Simulation summary

Calculations on orthorhombic La2CuSbS5 (Ima2) with r2SCAN yield a La 5d orbital occupancy per atom of 1.8, a La 4f orbital occupancy per atom of 0.2, a mean energy of the filled lanthanum 4f states measured from the valence band edge of -1.55 eV, a Cu 3d orbital occupancy per atom of 9.7, a mean energy of the filled copper 3d states measured from the valence band edge of -1.64 eV and a Sb 5s orbital occupancy per atom of 1.8.
With r2SCAN, we obtain for Co3SnB (Pm-3m) a B 2p orbital occupancy per atom of 2.7 and an occupied B 2p band centre relative to EF of -4.81 eV.
Calculations on rhombohedral Rb3K2CuSb2 (R-3m) with r2SCAN+rVV10 yield a Rb 4p orbital occupancy per atom of 6.0, a mean energy of the filled rubidium 4p states measured from the valence band edge of -12.51 eV, a K 3p orbital occupancy per atom of 6.0, a mean energy of the filled potassium 3p states measured from the valence band edge of -14.81 eV, a Cu 3d orbital occupancy per atom of 9.8 and a mean energy of the filled copper 3d states measured from the valence band edge of -1.93 eV.
With r2SCAN, we obtain for orthorhombic BaAg5Sn2 (Immm) a Ba 5p orbital occupancy per atom of 6.0, an occupied Ba 5p band centre relative to EF of -13.79 eV, an Ag 4d orbital occupancy per atom of 9.8, an occupied Ag 4d band centre relative to EF of -4.81 eV, a Sn 5s orbital occupancy per atom of 1.6 and an occupied Sn 5s band centre relative to EF of -7.39 eV.
With r2SCAN, we obtain for SrAl8 (I4/mmm) an Al 3p orbital occupancy per atom of 2.1 and an occupied Al 3p band centre relative to EF of -3.82 eV.
With r2SCAN, we obtain for Ti2MoGa3 (Cmmm) a Ti 3d orbital occupancy per atom of 2.9, an occupied Ti 3d band centre relative to EF of -1.79 eV, a Mo 4d orbital occupancy per atom of 5.4, an occupied Mo 4d band centre relative to EF of -2.25 eV, a Ga 4s orbital occupancy per atom of 1.1 and an occupied Ga 4s band centre relative to EF of -6.97 eV.
With r2SCAN+rVV10, we obtain for monoclinic RbCu2BrCl2 (P21/m) a Cl 3p orbital occupancy per atom of 5.7 and a mean energy of the filled chlorine 3p states measured from the valence band edge of -3.61 eV.
With r2SCAN+U+rVV10, we obtain for Tl4VCl6 (P4/mnc) a Tl 6s orbital occupancy per atom of 1.9, a mean energy of the filled thallium 6s states measured from the valence band edge of -4.34 eV, a Tl 6p orbital occupancy per atom of 0.8, a V 3d orbital occupancy per atom of 3.6, a mean energy of the filled vanadium 3d states measured from the valence band edge of -0.79 eV and a Cl 3p orbital occupancy per atom of 5.5.
With r2SCAN, we obtain for W2CrRh9 (P4/mmm) a W 5d orbital occupancy per atom of 4.7, an occupied W 5d band centre relative to EF of -3.66 eV, a Cr 3d orbital occupancy per atom of 4.8, an occupied Cr 3d band centre relative to EF of -1.96 eV, a Rh 4d orbital occupancy per atom of 8.2 and an occupied Rh 4d band centre relative to EF of -3.21 eV.
With r2SCAN+rVV10, we obtain for monoclinic C10H20Cl2N4Pd (P21/c) a N 2p orbital occupancy per atom of 3.3, a mean energy of the filled nitrogen 2p states measured from the valence band edge of -4.87 eV, a H 1s orbital occupancy per atom of 0.7, a mean energy of the filled hydrogen 1s states measured from the valence band edge of -5.80 eV, a Pd 4d orbital occupancy per atom of 8.7 and a mean energy of the filled palladium 4d states measured from the valence band edge of -1.93 eV.
Calculations on RhPtGe2 (Pmc21) with r2SCAN yield a Rh 4d orbital occupancy per atom of 8.4, an occupied Rh 4d band centre relative to EF of -3.07 eV, a Pt 5d orbital occupancy per atom of 8.9, an occupied Pt 5d band centre relative to EF of -4.14 eV, a Ge 4s orbital occupancy per atom of 1.4 and an occupied Ge 4s band centre relative to EF of -9.28 eV.
Calculations on NaSiP (Cmcm) with r2SCAN yield a Si 3p orbital occupancy per atom of 2.6, a P 3p orbital occupancy per atom of 4.1 and an occupied P 3p band centre relative to EF of -3.12 eV.